DFT results

formula	space group	theory	cell volume V (80 atoms) [Å³]
MoAu5P4	P-1, triclinic	r²SCAN+rVV10	1367